Simulation summary

DFT-r2SCAN run on BiGaO3 (No. 14) finished: field gradient Vzz (Bi) = -43.6 ×10²¹ V/m², field gradient's asymmetry (Bi) = 0.44, quadrupole coupling size (Bi) = 445 MHz, highest NQR line (Bi) = 73.0 MHz, field gradient Vzz (Ga) = 7.91 ×10²¹ V/m², field gradient's asymmetry (Ga) = 0.31
DFT-r2SCAN run on Zr5Ru6Sn (Immm) finished: field gradient Vzz (Sn) = 2.12 ×10²¹ V/m², field gradient's asymmetry (Sn) = 0.27
DFT-r2SCAN run on BaAlGeF (No. 129) finished: field gradient Vzz (F) = 0.90 ×10²¹ V/m², field gradient's asymmetry (F) = 0.00
DFT-r2SCAN run on Hf3NiRu2GaAl2 (No. 38) finished: field gradient Vzz (Ni) = 3.93 ×10²¹ V/m², field gradient's asymmetry (Ni) = 0.29, quadrupole coupling size (Ni) = 15.4 MHz, highest NQR line (Ni) = 7.81 MHz, field gradient Vzz (Ru) = 7.71 ×10²¹ V/m², field gradient's asymmetry (Ru) = 0.21
DFT-r2SCAN run on Y2NbRu2 (No. 71) finished: field gradient Vzz (Y) = 4.62 ×10²¹ V/m², field gradient's asymmetry (Y) = 0.92, field gradient Vzz (Nb) = 4.89 ×10²¹ V/m², field gradient's asymmetry (Nb) = 0.14, quadrupole coupling size (Nb) = 37.8 MHz, highest NQR line (Nb) = 6.30 MHz
DFT-r2SCAN run on K2(PF6)F2 (No. 12) finished: field gradient Vzz (K) = -2.22 ×10²¹ V/m², field gradient's asymmetry (K) = 0.70, quadrupole coupling size (K) = 3.23 MHz, highest NQR line (K) = 1.74 MHz, field gradient Vzz (P) = -1.05 ×10²¹ V/m², field gradient's asymmetry (P) = 0.07
DFT-r2SCAN run on Mg3Ta2O8 (Cmce) finished: field gradient Vzz (Ta) = -9.72 ×10²¹ V/m², field gradient's asymmetry (Ta) = 0.12, quadrupole coupling size (Ta) = 745 MHz, highest NQR line (Ta) = 159 MHz
DFT-r2SCAN run on MgPd2Ag6 (C2/m) finished: field gradient Vzz (Mg) = 0.82 ×10²¹ V/m², field gradient's asymmetry (Mg) = 0.21, quadrupole coupling size (Mg) = 3.96 MHz, highest NQR line (Mg) = 1.18 MHz, field gradient Vzz (Pd) = -2.82 ×10²¹ V/m², field gradient's asymmetry (Pd) = 0.13
r²SCAN+rVV10 run on Ge5Te4Se (I4/mmm) finished: field gradient Vzz (Se) = 3.30 ×10²¹ V/m², field gradient's asymmetry (Se) = 0.00
r²SCAN+rVV10 run on C10H10V (No. 14) finished: field gradient Vzz (V) = 1.43 ×10²¹ V/m², field gradient's asymmetry (V) = 0.02, quadrupole coupling size (V) = 1.80 MHz, highest NQR line (V) = 0.387 MHz
r²SCAN+rVV10 run on Cs2Cd3Cl8 (No. 12) finished: field gradient Vzz (Cs) = -10.3 ×10²¹ V/m², field gradient's asymmetry (Cs) = 0.33, quadrupole coupling size (Cs) = 0.857 MHz, highest NQR line (Cs) = 0.182 MHz
DFT-r2SCAN run on YPd2In2 (No. 129) finished: field gradient Vzz (Y) = 6.00 ×10²¹ V/m², field gradient's asymmetry (Y) = 0.00
DFT-r2SCAN run on 1:2 ordered perovskite barium calcium tantalate finished: field gradient Vzz (Ca) = -1.28 ×10²¹ V/m², field gradient's asymmetry (Ca) = 0.00, quadrupole coupling size (Ca) = 1.27 MHz, highest NQR line (Ca) = 0.272 MHz, field gradient Vzz (Ta) = 4.75 ×10²¹ V/m², field gradient's asymmetry (Ta) = 0.00
DFT-r2SCAN run on Pt3Cu4Zn (No. 71) finished: field gradient Vzz (Zn) = -2.15 ×10²¹ V/m², field gradient's asymmetry (Zn) = 0.12, quadrupole coupling size (Zn) = 6.33 MHz, highest NQR line (Zn) = 1.89 MHz
r²SCAN+rVV10 run on K2Te3 (potassium tritelluride) (No. 62) finished: field gradient Vzz (K) = 1.03 ×10²¹ V/m², field gradient's asymmetry (K) = 0.44, quadrupole coupling size (K) = 1.50 MHz, highest NQR line (K) = 0.775 MHz
r²SCAN+U run on Sr4Fe3InO12 (No. 229) finished: field gradient Vzz (In) = 0.00 ×10²¹ V/m²